{"formula": "NiOBr", "sg": "P4/nmm", "xc": "r²SCAN+U+rVV10", "interband ε2 (0.5 eV)": 4.7, "interband ε2 (0.75 eV)": 5.3, "interband ε2 (1 eV)": 4.6, "interband ε2 (1.25 eV)": 0.57, "interband ε2 (1.5 eV)": 0.29, "interband ε2 (2 eV)": 0.28}
{"formula": "CuPt3Ba2Sb4", "sg": "P-4m2", "xc": "r2SCAN", "interband ε2 (0.5 eV)": 45, "interband ε2 (0.75 eV)": 31, "interband ε2 (1 eV)": 21, "interband ε2 (1.25 eV)": 21, "interband ε2 (1.5 eV)": 15, "interband ε2 (2 eV)": 9.8}
{"formula": "Ag2Cu5", "sg": "I4/mmm", "xc": "r2SCAN", "interband ε2 (3 eV)": 5.2, "interband ε2 (5 eV)": 5.1}
{"formula": "InZn2Sc", "sg": "Amm2", "xc": "r2SCAN", "interband ε2 (0.5 eV)": 42, "interband ε2 (0.75 eV)": 37, "interband ε2 (1 eV)": 40, "interband ε2 (1.25 eV)": 36, "interband ε2 (1.5 eV)": 29, "interband ε2 (2 eV)": 21}
{"formula": "IrY6Se5", "sg": "C2/m", "xc": "r2SCAN", "interband ε2 (0.5 eV)": 22, "interband ε2 (0.75 eV)": 18, "interband ε2 (1 eV)": 14, "interband ε2 (1.25 eV)": 10, "interband ε2 (1.5 eV)": 9.8, "interband ε2 (2 eV)": 6.7}
{"formula": "Zn2Pd2La", "sg": "C2/m", "xc": "r2SCAN", "interband ε2 (0.5 eV)": 66, "interband ε2 (0.75 eV)": 49, "interband ε2 (1 eV)": 34, "interband ε2 (1.25 eV)": 25, "interband ε2 (1.5 eV)": 21, "interband ε2 (2 eV)": 12}
{"formula": "Ag2PSe4", "sg": "Cmcm", "xc": "r2SCAN", "interband ε2 (3 eV)": 6.7, "interband ε2 (5 eV)": 5.7}
{"formula": "Zn4Mg5Sr2", "sg": "C2/m", "xc": "r2SCAN", "interband ε2 (3 eV)": 7.1, "interband ε2 (5 eV)": 2.4}
{"formula": "RhSc2Ge3", "sg": "Cm", "xc": "r2SCAN", "interband ε2 (0.5 eV)": 83, "interband ε2 (0.75 eV)": 56, "interband ε2 (1 eV)": 44, "interband ε2 (1.25 eV)": 33, "interband ε2 (1.5 eV)": 28, "interband ε2 (2 eV)": 23}
{"formula": "PdY4Te2Se", "sg": "P2/m", "xc": "r²SCAN+rVV10", "interband ε2 (3 eV)": 6.4, "interband ε2 (5 eV)": 9.4}
{"formula": "Ga2Ni2ScLa", "sg": "P-3m1", "xc": "r2SCAN", "interband ε2 (3 eV)": 11, "interband ε2 (5 eV)": 7.3}
{"formula": "Bi2AgBa2", "sg": "C2/m", "xc": "r²SCAN+rVV10", "interband ε2 (0.5 eV)": 2.5, "interband ε2 (0.75 eV)": 3.0, "interband ε2 (1 eV)": 5.7, "interband ε2 (1.25 eV)": 8.7, "interband ε2 (1.5 eV)": 13, "interband ε2 (2 eV)": 17}
{"formula": "Au9AgPd2", "sg": "P4/mmm", "xc": "r2SCAN", "interband ε2 (0.5 eV)": 34, "interband ε2 (0.75 eV)": 16, "interband ε2 (1 eV)": 12, "interband ε2 (1.25 eV)": 13, "interband ε2 (1.5 eV)": 12, "interband ε2 (2 eV)": 11}
{"formula": "Zn3AuCa3", "sg": "C2/m", "xc": "r2SCAN", "interband ε2 (0.5 eV)": 89, "interband ε2 (0.75 eV)": 52, "interband ε2 (1 eV)": 30, "interband ε2 (1.25 eV)": 21, "interband ε2 (1.5 eV)": 18, "interband ε2 (2 eV)": 9.0}
{"formula": "Rh4Ca3P4", "sg": "I-43m", "xc": "r2SCAN", "interband ε2 (0.5 eV)": 55, "interband ε2 (0.75 eV)": 23, "interband ε2 (1 eV)": 18, "interband ε2 (1.25 eV)": 16, "interband ε2 (1.5 eV)": 15, "interband ε2 (2 eV)": 15}
{"formula": "Sc6BSe5", "sg": "C2/m", "xc": "r2SCAN", "interband ε2 (0.5 eV)": 13, "interband ε2 (0.75 eV)": 5.6, "interband ε2 (1 eV)": 8.2, "interband ε2 (1.25 eV)": 4.3, "interband ε2 (1.5 eV)": 3.4, "interband ε2 (2 eV)": 7.9}
{"formula": "Ir2La2Ca3", "sg": "C2/m", "xc": "r2SCAN", "interband ε2 (0.5 eV)": 55, "interband ε2 (0.75 eV)": 38, "interband ε2 (1 eV)": 31, "interband ε2 (1.25 eV)": 25, "interband ε2 (1.5 eV)": 20, "interband ε2 (2 eV)": 12}
{"formula": "Ga2RhV", "sg": "Fm-3m", "xc": "r2SCAN", "interband ε2 (0.5 eV)": 22, "interband ε2 (0.75 eV)": 15, "interband ε2 (1 eV)": 8.0, "interband ε2 (1.25 eV)": 7.5, "interband ε2 (1.5 eV)": 8.8, "interband ε2 (2 eV)": 13}
{"formula": "Sr2PtZnN", "sg": "P21/m", "xc": "r2SCAN", "interband ε2 (3 eV)": 9.5, "interband ε2 (5 eV)": 3.4}
{"formula": "PdBa", "sg": "P6_3/mmc", "xc": "r2SCAN", "interband ε2 (3 eV)": 8.3, "interband ε2 (5 eV)": 3.4}
{"formula": "ScRu5Al4", "sg": "P4/mmm", "xc": "r2SCAN", "interband ε2 (3 eV)": 12, "interband ε2 (5 eV)": 8.4}
{"formula": "AlTmGe", "sg": "Cmcm", "xc": "r2SCAN", "interband ε2 (3 eV)": 20, "interband ε2 (5 eV)": 11}
{"formula": "Sc6IrAl5", "sg": "Cmmm", "xc": "r2SCAN", "interband ε2 (3 eV)": 14, "interband ε2 (5 eV)": 7.5}
{"formula": "Al5Mg", "sg": "Amm2", "xc": "r2SCAN", "interband ε2 (3 eV)": 4.7, "interband ε2 (5 eV)": 1.0}
{"formula": "In8AgY2", "sg": "P4/mmm", "xc": "r2SCAN", "interband ε2 (3 eV)": 11, "interband ε2 (5 eV)": 4.9}
{"formula": "AlAuCuSc", "sg": "F-43m", "xc": "r2SCAN", "interband ε2 (3 eV)": 10, "interband ε2 (5 eV)": 8.5}
{"formula": "Al2Rh4NiMg", "sg": "P4/mmm", "xc": "r2SCAN", "interband ε2 (3 eV)": 13, "interband ε2 (5 eV)": 4.5}
{"formula": "BiAuAgPd", "sg": "F-43m", "xc": "r2SCAN", "interband ε2 (3 eV)": 15, "interband ε2 (5 eV)": 5.3}
{"formula": "SrRh3C", "sg": "Pm-3m", "xc": "r2SCAN", "interband ε2 (0.5 eV)": 17, "interband ε2 (0.75 eV)": 14, "interband ε2 (1 eV)": 14, "interband ε2 (1.25 eV)": 23, "interband ε2 (1.5 eV)": 28, "interband ε2 (2 eV)": 28}
{"formula": "Pt3SrGe", "sg": "I4mm", "xc": "r2SCAN", "interband ε2 (3 eV)": 11, "interband ε2 (5 eV)": 5.8}
{"formula": "BaMgSn", "sg": "P4/nmm", "xc": "r2SCAN", "interband ε2 (0.5 eV)": 7.3, "interband ε2 (0.75 eV)": 4.4, "interband ε2 (1 eV)": 4.7, "interband ε2 (1.25 eV)": 5.3, "interband ε2 (1.5 eV)": 8.0, "interband ε2 (2 eV)": 25}
{"formula": "InY2Se", "sg": "R-3m", "xc": "r²SCAN+rVV10", "interband ε2 (0.5 eV)": 7.0, "interband ε2 (0.75 eV)": 12, "interband ε2 (1 eV)": 23, "interband ε2 (1.25 eV)": 25, "interband ε2 (1.5 eV)": 24, "interband ε2 (2 eV)": 15}